First-principles data

When G-phase Ni₁₆Zr₆Ge₇ is calculated with DFT-r2SCAN, the ħω_ph at 50% of cumulative ρ(77 K) is 18 meV.
We ran PBEsol + SOC on rock-salt HfC (Fm-3m) and found that its ħω_ph at 50% of cumulative ρ(77 K) is 17 meV.